| Crystal | Symmetry | Method | Unit cell volume [Å³] | Number of atoms in the cell | Volume per atom [Å³] |
|---|---|---|---|---|---|
| SrLa2NiTe5 | Cm | r²SCAN | 598.3 | 18 | 33.24 |